Compound, Space group, Functional, Remark, Result
Au₂AgSr₃, "Cmmm, no. 65", DFT (r2SCAN), -, wavelength (dip in reflectance) 610 nm; reflectance (dip in reflectance) 39 %
samarium chromite (SmCrO₃), "Pnma, no. 62", hybrid DFT (HSE06), -, energy of formation -3.0 eV/atom
Am₂Be₂GeO₇, "P4̄2₁m, no. 113", DFT (r2SCAN), -, mean Bader basin volume (Be) 1.4 Å³; mean Bader basin volume (Am) 17.3 Å³; mean Bader basin volume (Ge) 7.3 Å³; mean Bader basin volume (O) 13.6 Å³
Zr₃MgO₄N₂, "P1, no. 1", AFQMC on cohesion (with the RPA's size correction), -, cohesive energy by AFQMC 6.90 eV per atom; share of the cohesive energy that comes from correlation 35 %
Ta6O13, C2/m, DFT (r2SCAN), -, "electrons per atom (filled shells, Ta 5d) 2.6; band centre from the Fermi level (filled shells, Ta 5d) -6.45 eV; electrons per atom (filled shells, O 2p) 4.9; band centre from the Fermi level (filled shells, O 2p) -6.53 eV"
IrCoF₆, "R3̄, no. 148", r2SCAN+U, -, nearest neighbours (Ir–F) 1.95 Å; nearest neighbours (Co–F) 2.03 Å
ThPtAs, P3m1, DFT (r2SCAN), -, calculated band gap with spin-orbit coupling 0.00 eV
SnAg₆Sb, "P4/mmm, no. 123", SCAN+rVV10, doubtful, density of states within about 0.4 eV of the Fermi level 0.267 states/eV per atom